First-principles data

PrRu2Al10 (Cmcm, No. 63) by r2SCAN → elastic constant (C11) 236 GPa, elastic constant (C12) 58.1 GPa, elastic constant (C13) 65.6 GPa, elastic constant (C22) 263 GPa, elastic constant (C23) 57.2 GPa, elastic constant (C33) 229 GPa
Pd5Au2Te (I4/mmm, No. 139), (1 0 0) facet, thickness t = 4.1 Å by r2SCAN → mean distance to the nearest neighbour 2.702 Å, distance between the film's outermost nuclei 2.077 Å, shortest distance between two atoms 2.617 Å
CsK6NaGe6Si2 (Pa-3, No. 205) by r2SCAN → formation energy -0.3 eV/atom
TlCuAlF6 (C2, No. 5) by r²SCAN shifted to the HSE06 gap → refractive index at long wavelengths 1.49, electronic permittivity 2.22, refractive index at 589 nm 1.50, birefringence at long wavelengths 0.027, birefringence at 589 nm 0.029, Abbe number 56
Ba2PuO5 (C2/c) by r2SCAN → energy above hull 0.0 meV/atom, cohesive energy 5.73 eV/atom, density 6.92 g/cm³, formation energy with spin-orbit coupling -3.102 eV/atom
ScPu2Br6 (C2/m, No. 12) by r²SCAN+rVV10 shifted to the HSE06 gap → refractive index at long wavelengths 3.47, electronic permittivity 12.0, birefringence at long wavelengths 2.054, birefringence at 589 nm 1.226, onset of direct absorption at 1 per μm 0.89 eV
orthorhombic Ag2SO4 (001) with a layered hexagonal MgMoN2 (10-10) overlayer, lattice match 2 by r²SCAN+rVV10 → work of separation 1.57 J/m², shortest distance across 2.04 Å, interface dipole -0.831 eV
SnGeO2 (P4mm), -4.5% biaxial strain in the (001) plane by rVV10 → strain normal to the (001) plane 3.807 %
KNaIn2As2 (Cm, No. 8), 1/1 superlattice by PBEsol → formation energy -0.4 eV/atom
MgAl2Se4 (Cccm, No. 66) by HSE06 → lowest optical phonon at the zone centre (negative if imaginary) -96.46 cm⁻¹
C4H4ClCuN2S (P-1) by HSE06 → theoretical least direct gap 2.16 eV, theoretical band gap with spin-orbit coupling 2.15 eV
vanthoffite (Na6Mg(SO4)4) by r2SCAN (remark: without LO-TO splitting) → highest zone-center phonon frequency 1224 cm-1
ThCoBN (P4/nmm, No. 129) by r2SCAN → reflectance (450 nm) 42 %, reflectance (550 nm) 41 %, reflectance (633 nm) 43 %, reflectance (650 nm) 44 %
double perovskite lanthanum zinc titanate, vacant titanium site by r²SCAN with HSE06 band edges → transition level above valence band (-2/-4) 1.32 eV, transition level below conduction band (-2/-4) 3.37 eV
2H-CuAlO2 (P63/mmc) by TASK → theoretical excess of the least direct gap over the band gap in TASK 0.57 eV
ScOs2 (P6_3/mmc, No. 194) by r2SCAN → elastic constant (C11) 346 GPa, elastic constant (C12) 214 GPa, elastic constant (C13) 203 GPa, elastic constant (C33) 334 GPa, elastic constant (C44) 65.3 GPa
CsCl-type PdAl, lead replacing aluminum, substitution level 1/16 by PBEsol → substitution energy 2.5 eV
MgCd3Zn3Te7 (R3m, No. 160) by PBEsol → elastic Debye temperature 183.9 K
Ge3S2BrCl (Cm) by PBEsol → formation energy -0.5 eV/atom
Mg3Ga2Sn (P4/mmm, No. 123) by r2SCAN → mean Bader basin volume (Mg) 7.1 Å³, mean Bader basin volume (Ga) 32.1 Å³, mean Bader basin volume (Sn) 35.9 Å³
Hf3SnO8 (P2, No. 3), iron replacing hafnium, 1c site (0.5, 0.5, 0) by r²SCAN with HSE06 band edges (remark: further charges may be stable) → transition level above valence band (+2/+1) 0.52 eV, transition level below conduction band (+2/+1) 4.99 eV, transition level above valence band (+1/0) 1.58 eV, transition level below conduction band (+1/0) 3.92 eV, transition level above valence band (0/-1) 1.64 eV, transition level below conduction band (0/-1) 3.87 eV
Zn3Ge7P6 (P-42m, No. 111) by HSE06 → theoretical least direct gap 1.02 eV
La2AlTe (Cmcm, No. 63), temperature: 300, mass of: Al, mass: 128.0 by Boltzmann equation in r²SCAN, with Al's mass set to 128 (remark: without scattering by electrons or spins; metallic, and in good metals electrons carry most of the heat; the lattice part leaves out scattering by electrons, so may be too high) → lattice thermal conductivity along b at 300 K by the Boltzmann equation in r2SCAN, with one element's mass changed 1.94 W/(m K), lattice thermal conductivity along c at 300 K by the Boltzmann equation in r2SCAN, with one element's mass changed 7.47 W/(m K)
Ti4Cr2Ge5 (Ibam, No. 72) by r2SCAN (remark: metallic, and in good metals electrons carry most of the heat) → bulk over shear modulus 1.29, longitudinal sound speed 6.08 km/s, transverse sound speed 3.75 km/s, mean sound speed 4.14 km/s, Debye temperature 498 K, minimum lattice thermal conductivity 1.2 W/(m K)
Rb2(N3)I (P4/mbm, No. 127), electrons as charge carriers by r²SCAN + SOC → highest power factor over relaxation time (with a coefficient of at least 100 microvolt per K, 300 K) 5.2 ×10¹⁰ W/(m K² s)
Ti4IrAu (P4/mmm) by r2SCAN → volume 16 Å³/atom
BaSrLaBiO6 (Pc, No. 7) by r2SCAN → rms displacement at 298 K (La, a) 0.085 Å, rms displacement at 298 K (La, b) 0.080 Å, rms displacement at 298 K (La, c) 0.082 Å, rms displacement at 298 K (Bi, a) 0.064 Å, rms displacement at 298 K (Bi, b) 0.062 Å, rms displacement at 298 K (Bi, c) 0.063 Å
Nb2MoRu4Ag (P4/mmm, No. 123) by HSE06 → theoretical band gap 0.0 eV
RhNiP (P-62m, No. 189) by r2SCAN → volume 12 Å³/atom
NiPdF6 (R-3, No. 148) by r²SCAN+U and HSE06 → highest polar longitudinal frequency 652 cm-1
Zr3PoCl7 (P1, No. 1) by r²SCAN+rVV10 → field gradient Vzz (Po) 12.6 ×10²¹ V/m², field gradient's asymmetry (Po) 0.66
FrCdCmSe3 (Cmcm) by r²SCAN+rVV10 → formation energy -1.5 eV/atom